First-principles data

Mg2Mn3ScS8 (C2/m) by r2SCAN meta-GGA -> average Bader charge of Mg 1.68 e, average Bader charge of Mn 1.37 e, average Bader charge of Sc 1.89 e, average Bader charge of S -1.17 e
ZrW3Fe8 (P3m1) by r2SCAN meta-GGA -> average Bader charge of Zr 1.52 e, average Bader charge of W 0.07 e, average Bader charge of Fe -0.22 e